DFT results

compound	symmetry	functional	result
Mg3HgO4	Cmmm	PBE+D3(BJ)	unit cell volume (16 atoms) 174.2 Å³; volume per atom 10.88 Å³
TiMo3S6Te2	P3m1	r2SCAN+D3(BJ)	unit cell volume 239.2 Å³; number of formula units Z 1; volume per atom 19.93 Å³
o-Fe7C3	Pnma	DFT-r2SCAN	unit-cell volume (Z = 4) 364.0 Å³
InScSe2	P4/mmm	optPBE-vdW	unit cell volume 97.88 Å³; number of formula units Z 1
Co3Ge2	P-6m2	MACE-MPA-0 (machine-learned potential)	conventional cell volume (Z = 1) 65.13 Å³
AuAgIn2	Pm	SevenNet-0 (machine-learned potential)	unit cell volume (Z = 1) 89.31 Å³
In2GaAlAs4	Pmm2	DFT (LDA)	unit cell volume 198.0 Å³; number of formula units Z 1; volume per atom 24.75 Å³
Ag2Sn2Te3	P21/c	DFT-PBEsol	volume of the conventional unit cell 374.6 Å³; number of atoms in the cell 14
Cs5AuO2Se	P4/mmm	DFT-r2SCAN	cell volume 339.8 Å³; number of formula units Z 1
CdI2-type HfS2	-	PBE+D3(BJ)	unit cell volume 64.54 Å³; number of atoms in the cell 3; volume per atom 21.51 Å³
zircon-type LuVO4	I4_1/amd	DFT (LDA)	cell volume V (24 atoms) 292.8 Å³
EuNbF6	R-3m	DFT-r2SCAN	unit cell volume (hexagonal axes) 501.1 Å³; number of atoms in the cell 24